{"compound": "tetragonal ZrIn2", "space_group": "I4_1/amd, #141", "method": "DFT (r2SCAN)", "electron phonon coupling lambda": 0.23, "three lowest branches share of lambda [%]": 13, "superconducting temperature [K]": 0.00, "superconducting temperature anisotropic [K]": 0.00, "Sommerfeld coefficient with phonon enhancement [mJ/(K² mol of formula units)]": 2.6, "states of both spins at Fermi level [per eV per atom]": 0.30}